Calculated properties

Y2RuSi (Amm2) was studied in r²SCAN (remark: metallic, and in good metals electrons carry most of the heat), where its κ_el at 300 K from the Wiedemann–Franz relation equals 15 W/mK, its Pugh's ductility index (B/G) equals 2.65, its speed of sound (longitudinal) equals 4.78 km s⁻¹, its transverse elastic wave velocity v_t equals 2.40 km s⁻¹, its average sound velocity equals 2.69 km s⁻¹, its θ_Debye equals 286 K and its minimum lattice thermal conductivity κ_min equals 0.68 W/mK. Mo2GeB (P6_3/mmc) was studied in r²SCAN (remark: metallic, and in good metals electrons carry most of the heat), where its κ_el at 300 K from the Wiedemann–Franz relation equals 24 W/mK, its Pugh's ductility index (B/G) equals 2.07, its speed of sound (longitudinal) equals 6.58 km s⁻¹, its transverse elastic wave velocity v_t equals 3.56 km s⁻¹, its average sound velocity equals 3.98 km s⁻¹, its θ_Debye equals 497 K and its minimum lattice thermal conductivity κ_min equals 1.3 W/mK. V2CP MAX phase was studied in r²SCAN (remark: metallic, and in good metals electrons carry most of the heat), where its κ_el at 300 K from the Wiedemann–Franz relation equals 38 W/mK, its Pugh's ductility index (B/G) equals 1.45, its speed of sound (longitudinal) equals 9.15 km s⁻¹, its transverse elastic wave velocity v_t equals 5.48 km s⁻¹, its average sound velocity equals 6.06 km s⁻¹, its θ_Debye equals 811 K and its minimum lattice thermal conductivity κ_min equals 2.3 W/mK. Zr2Ni7 (C2/m) was studied in r²SCAN (remark: metallic, and in good metals electrons carry most of the heat), where its κ_el at 300 K from the Wiedemann–Franz relation equals 30 W/mK, its Pugh's ductility index (B/G) equals 2.44, its speed of sound (longitudinal) equals 5.93 km s⁻¹, its transverse elastic wave velocity v_t equals 3.05 km s⁻¹, its average sound velocity equals 3.42 km s⁻¹, its θ_Debye equals 437 K and its minimum lattice thermal conductivity κ_min equals 1.2 W/mK. Within r²SCAN, Nb15Ru (Pm-3m) (remark: metallic, and in good metals electrons carry most of the heat) is found to have a κ_el at 300 K from the Wiedemann–Franz relation of 34 W/mK, a Pugh's ductility index (B/G) of 5.41, a speed of sound (longitudinal) of 5.10 km s⁻¹, a transverse elastic wave velocity v_t of 1.96 km s⁻¹, an average sound velocity of 2.23 km s⁻¹, a θ_Debye of 255 K and a minimum lattice thermal conductivity κ_min of 0.74 W/mK. Ba3BiO (Pm-3m) was studied in r2SCAN+rVV10 (remark: metallic, and in good metals electrons carry most of the heat), where its κ_e at 300 K (Wiedemann–Franz, r2SCAN) equals 17 W/mK, its Pugh's ductility index (B/G) equals 1.79, its speed of sound (longitudinal) equals 3.37 km s⁻¹, its transverse elastic wave velocity v_t equals 1.91 km s⁻¹, its average sound velocity equals 2.12 km s⁻¹, its θ_Debye equals 200 K and its minimum lattice thermal conductivity κ_min equals 0.40 W/mK. FeB-type MnB (Pnma) was studied in r²SCAN (remark: metallic, and in good metals electrons carry most of the heat), where its carrier thermal conductivity LσT at 300 K calculated with PBEsol equals 29 W/mK, its Pugh's ductility index (B/G) equals 1.40, its speed of sound (longitudinal) equals 9.00 km s⁻¹, its transverse elastic wave velocity v_t equals 5.44 km s⁻¹, its average sound velocity equals 6.02 km s⁻¹, its θ_Debye equals 884 K and its minimum lattice thermal conductivity κ_min equals 2.7 W/mK. In experiments on it, the Debye temperature is 356 K (calorimetric, low-temperature specific heat). Within r²SCAN, HoPtIn (P-62m) (remark: metallic, and in good metals electrons carry most of the heat) is found to have a κ_el at 300 K from the Wiedemann–Franz relation of 17 W/mK, a Pugh's ductility index (B/G) of 3.20, a speed of sound (longitudinal) of 3.60 km s⁻¹, a transverse elastic wave velocity v_t of 1.69 km s⁻¹, an average sound velocity of 1.90 km s⁻¹, a θ_Debye of 204 K and a minimum lattice thermal conductivity κ_min of 0.51 W/mK. Ni6Si2B (P-62m) was studied in r²SCAN (remark: metallic, and in good metals electrons carry most of the heat), where its carrier thermal conductivity LσT at 300 K calculated with PBEsol equals 37 W/mK, its Pugh's ductility index (B/G) equals 2.71, its speed of sound (longitudinal) equals 6.73 km s⁻¹, its transverse elastic wave velocity v_t equals 3.35 km s⁻¹, its average sound velocity equals 3.76 km s⁻¹, its θ_Debye equals 519 K and its minimum lattice thermal conductivity κ_min equals 1.6 W/mK. Within r²SCAN, DyCdGa (P-62m) (remark: metallic, and in good metals electrons carry most of the heat) is found to have a κ_el at 300 K from the Wiedemann–Franz relation of 16 W/mK, a Pugh's ductility index (B/G) of 1.39, a speed of sound (longitudinal) of 4.14 km s⁻¹, a transverse elastic wave velocity v_t of 2.51 km s⁻¹, an average sound velocity of 2.77 km s⁻¹, a θ_Debye of 296 K and a minimum lattice thermal conductivity κ_min of 0.65 W/mK. Within r²SCAN, RhIr7 (Fm-3m) (remark: metallic, and in good metals electrons carry most of the heat) is found to have a κ_el at 300 K from the Wiedemann–Franz relation of 130 W/mK, a Pugh's ductility index (B/G) of 1.60, a speed of sound (longitudinal) of 5.62 km s⁻¹, a transverse elastic wave velocity v_t of 3.28 km s⁻¹, an average sound velocity of 3.64 km s⁻¹, a θ_Debye of 448 K and a minimum lattice thermal conductivity κ_min of 1.2 W/mK. Within r²SCAN, Sc2In2N (R-3m) (remark: metallic, and in good metals electrons carry most of the heat) is found to have a κ_el at 300 K from the Wiedemann–Franz relation of 33 W/mK, a Pugh's ductility index (B/G) of 2.28, a speed of sound (longitudinal) of 4.97 km s⁻¹, a transverse elastic wave velocity v_t of 2.62 km s⁻¹, an average sound velocity of 2.93 km s⁻¹, a θ_Debye of 327 K and a minimum lattice thermal conductivity κ_min of 0.80 W/mK.